First-principles data

| Compound | Space group | System | Method | Remark | Result |
|---|---|---|---|---|---|
| rocksalt calcium selenide | - | substitutional F on the Se site, in the growth environment that most promotes this defect | r2SCAN+rVV10 with HSE06 band edges | - | energy of formation for net charge +1 with the electron chemical potential at the VBM -1.38 eV; energy of formation for net charge 0 with the electron chemical potential at the VBM 1.33 eV |
| GeSiS3 | P21/c | Si on Ge's site, in the growth that favours it most | r2SCAN+rVV10 with HSE06 band edges | further charges may be stable | energy of formation for net charge +2 with the electron chemical potential at the VBM 0.64 eV; energy of formation for net charge +1 with the electron chemical potential at the VBM 0.73 eV; energy of formation for net charge 0 with the electron chemical potential at the VBM 1.58 eV; energy of formation for net charge -2 with the electron chemical potential at the VBM 6.67 eV |
| strontium zirconium oxide (Sr2Zr3O8) | C2/m | O vacancy, 4i site at (0.4, 0, 0.55), under the growth conditions most favorable for the defect | r2SCAN with HSE06 band edges | further charges may be stable | energy of formation for net charge +2 with the electron chemical potential at the VBM -6.35 eV; energy of formation for net charge +1 with the electron chemical potential at the VBM -2.92 eV; energy of formation for net charge 0 with the electron chemical potential at the VBM 1.48 eV |
| calcium diselenite (CaSe2O5) | Pbca | Ca vacancy, in the growth environment that most promotes this defect | r2SCAN with HSE06 band edges | - | energy of formation for net charge +2 with the electron chemical potential at the VBM 2.32 eV; energy of formation for net charge 0 with the electron chemical potential at the VBM 3.62 eV; energy of formation for net charge -1 with the electron chemical potential at the VBM 4.47 eV; energy of formation for net charge -2 with the electron chemical potential at the VBM 6.32 eV |
| ZnGa2SiAs4 | I-42m | Ga vacancy, in the growth environment that most promotes this defect | r2SCAN with HSE06 band edges | further charges may be stable | energy of formation for net charge +3 with the electron chemical potential at the VBM 2.27 eV; energy of formation for net charge +2 with the electron chemical potential at the VBM 2.17 eV; energy of formation for net charge +1 with the electron chemical potential at the VBM 2.35 eV; energy of formation for net charge 0 with the electron chemical potential at the VBM 3.24 eV; energy of formation for net charge -1 with the electron chemical potential at the VBM 3.30 eV; energy of formation for net charge -2 with the electron chemical potential at the VBM 3.74 eV |
| barite (barium sulfate) | - | substitutional Cl on the O site, Wyckoff position 4c at (0.19, 0.25, 0.55), growth conditions giving the defect its lowest formation energy | r2SCAN with HSE06 band edges | - | energy of formation for net charge 0 with the electron chemical potential at the VBM 2.11 eV; energy of formation for net charge -1 with the electron chemical potential at the VBM 5.87 eV |
| scheelite-type calcium selenate | - | O vacancy, assuming phase equilibrium with the bulk decomposition products | r2SCAN with HSE06 band edges | further charges may be stable | energy of formation for net charge +2 with the electron chemical potential at the VBM -2.61 eV; energy of formation for net charge +1 with the electron chemical potential at the VBM -0.92 eV; energy of formation for net charge 0 with the electron chemical potential at the VBM 0.60 eV |
| lead titanium oxide (PbTi3O7) | P21/m | substitutional Bi on the Pb site, in the growth environment that most promotes this defect | r2SCAN with HSE06 band edges | further charges may be stable | energy of formation for net charge +1 with the electron chemical potential at the VBM -2.26 eV |